Calculations on HfK$_{2}$TeSe$_{2}$ (space group #63) with r2SCAN+rVV10 yield an electron mass (along c) of 0.22 m_e, an electron mass (along a) of 1.6 m_e and an electron mass (along b) of 5.8 m_e. With r2SCAN meta-GGA, we obtain for Na2Si2O5 (space group Pna21) an electron mass (along b) of 0.50 m_e, an electron mass (along a) of 0.50 m_e and an electron mass (along c) of 0.51 m_e. Calculations on K3Pb2PaO6 (space group P-3m1) with r2SCAN meta-GGA yield an electron mass (in the ab plane) of 1.0 m_e. Calculations on GdPbF$_{5}$ (space group #15) with r2SCAN meta-GGA yield an electron mass (at 13° from [10−1]) of 0.71 m_e, an electron mass (at 22° from the normal to the bc plane) of 0.97 m_e and an electron mass (along b) of 1.2 m_e. Calculations on RhTl$_{2}$K$_{3}$O$_{6}$ (space group #12) with r2SCAN meta-GGA yield an electron mass (at 2° from the normal to the ab plane) of 0.63 m_e, an electron mass (at 2° from a) of 0.78 m_e and an electron mass (along b) of 0.79 m_e. Calculations on Mg2HgZnSe4 (space group I-42m) with r2SCAN+rVV10 yield an electron mass (in the ab plane) of 0.15 m_e and an electron mass (along c) of 0.19 m_e. Calculations on RhSbSe$_{4}$ (space group #12) with r2SCAN+rVV10 yield an electron mass (at 15° from the normal to the ab plane) of 1.3 m_e, an electron mass (along b) of 2.0 m_e and an electron mass (at 15° from a) of 2.9 m_e. With r2SCAN meta-GGA, we obtain for distrontium cuprate (Sr$_{2}$CuO$_{3}$) (space group #71) an electron mass (along b) of 0.67 m_e and an electron mass (along c) of 5.8 m_e. Calculations on SiSeS (space group #12) with r2SCAN+rVV10 yield an electron mass (at 17° from the normal to the ab plane) of 0.53 m_e, an electron mass (at 17° from a) of 0.84 m_e and an electron mass (along b) of 2.6 m_e. With r2SCAN meta-GGA, we obtain for Bi$_{2}$Ni$_{4}$Hf$_{3}$Sb$_{2}$ (space group #121) an electron mass (in the ab plane) of 0.35 m_e and an electron mass (along c) of 0.93 m_e. With r2SCAN meta-GGA, we obtain for aphthitalite (K$_{1.5}$Na$_{0.5}$SO$_{4}$) an electron mass (in the ab plane) of 0.53 m_e and an electron mass (along c) of 0.51 m_e. Calculations on Tm2H2BrCl3 (space group P3m1) with r2SCAN+rVV10 yield an electron mass (in the ab plane) of 0.68 m_e and an electron mass (along c) of 7.1 m_e. Calculations on GaFr$_{2}$Cl$_{5}$ (space group #107) with r2SCAN+rVV10 yield an electron mass (in the ab plane) of 0.60 m_e and an electron mass (along c) of 0.86 m_e. With r2SCAN meta-GGA, we obtain for RbAuS$_{2}$O$_{8}$ (space group #12) an electron mass (along b) of 0.74 m_e. Calculations on SnURb$_{2}$S$_{4}$ (space group #10) with r2SCAN+rVV10 yield an electron mass (along b) of 3.3 m_e and an electron mass (along c) of 9.3 m_e. Calculations on In$_{2}$MnTl$_{2}$Cl$_{6}$ (space group #12) with r2SCAN+U+rVV10 yield an electron mass (along [10−1]) of 0.39 m_e, an electron mass (along b) of 0.66 m_e and an electron mass (at 8° from [101]) of 1.1 m_e.